Calculated properties

MoS2(0001) [R3m] with a WSe2(0001) [P6_3/mmc] overlayer / r2SCAN+rVV10 with HSE06 band edges / band offset VBM(film) − VBM(substrate): 0.685 eV / band offset CBM(film) − CBM(substrate): 0.689 eV; vs measured: the interface of WSe2 with MoS2: valence band offset = 0.83 eV (WSe2's edge is the higher, stacked monolayer heterobilayer), conduction band offset = 0.76 eV (WSe2's edge is the higher, monolayer heterobilayer with finite twist angle, at K, micro-XPS with STM/STS)
P63/mmc BN(0001) on I4/mmm Ba2HfS4(101) / r2SCAN+rVV10 with HSE06 band edges / band offset VBM(film) − VBM(substrate): -1.00 eV / band offset CBM(film) − CBM(substrate): 2.89 eV
F-43m CdSe(110) on F-43m InAs(110) / r2SCAN+rVV10 with dielectric-dependent hybrid r2SCAN band edges / band offset VBM(film) − VBM(substrate): -1.01 eV
R-3m RbNdS2(0001) on P63mc CdSe(10-10) / r2SCAN+rVV10 with HSE06 band edges (remark: 4f levels left out) / band offset VBM(film) − VBM(substrate): 1.56 eV / band offset CBM(film) − CBM(substrate): 3.18 eV
AlF3(10-11) [R-3c] with a MoSe2(0001) [P6_3/mmc] overlayer / r2SCAN+rVV10 with HSE06 band edges / band offset VBM(film) − VBM(substrate): 8.42 eV / band offset CBM(film) − CBM(substrate): -0.92 eV
SrTiN2(001) [P4/nmm] with a CaZrO3(010) [Pnma] overlayer / r2SCAN+rVV10 with HSE06 band edges / band offset VBM(film) − VBM(substrate): -1.62 eV / band offset CBM(film) − CBM(substrate): 2.10 eV
GeAsSe(001) [Pnna] with a B(01-12) [R-3m] overlayer / r2SCAN+rVV10 with HSE06 band edges / band offset VBM(film) − VBM(substrate): 0.39 eV / band offset CBM(film) − CBM(substrate): 0.17 eV
SrWO4(001) [I4_1/a] with a BiOCl(001) [P4/nmm] overlayer / r2SCAN+rVV10 with HSE06 band edges / band offset VBM(film) − VBM(substrate): 0.176 eV / band offset CBM(film) − CBM(substrate): -2.41 eV
P-4m2 AlGaAs2(100) [zincblende (110)] on I41/a BaMoO4(001), fit 2 / r2SCAN+rVV10 with HSE06 band edges / band offset VBM(film) − VBM(substrate): 4.10 eV / band offset CBM(film) − CBM(substrate): 0.327 eV
NdOCl(001) [P4/nmm] with a LaOCl(001) [P4/nmm] overlayer / r2SCAN+rVV10 with HSE06 band edges (remark: 4f levels left out) / band offset VBM(film) − VBM(substrate): -0.215 eV / band offset CBM(film) − CBM(substrate): -0.552 eV
I41/amd TiO2(112) on Fm-3m HoN(100) / r2SCAN+rVV10 with HSE06 band edges (remark: 4f levels left out) / band offset VBM(film) − VBM(substrate): -3.36 eV / band offset CBM(film) − CBM(substrate): -0.59 eV
ZnTe(110) [F-43m] with a ZnF2(110) [P4_2/mnm] overlayer / r2SCAN+rVV10 with HSE06 band edges / band offset VBM(film) − VBM(substrate): -4.72 eV / band offset CBM(film) − CBM(substrate): -0.60 eV
CoF2(100) [P4_2/mnm] with an YNiSb(110) [F-43m] overlayer / r2SCAN+rVV10 with HSE06 band edges / band offset VBM(film) − VBM(substrate): 2.91 eV / band offset CBM(film) − CBM(substrate): -1.66 eV
Ba2PbO4(110) [I4/mmm] with a BeS(110) [F-43m] overlayer, fit 2 / r2SCAN+rVV10 with HSE06 band edges / band offset VBM(film) − VBM(substrate): 0.757 eV / band offset CBM(film) − CBM(substrate): 2.43 eV
Ba2PdF6(100) [Cmce] with a LiF(100) [Fm-3m] overlayer / r2SCAN+rVV10 with HSE06 band edges / band offset VBM(film) − VBM(substrate): -1.62 eV / band offset CBM(film) − CBM(substrate): 6.20 eV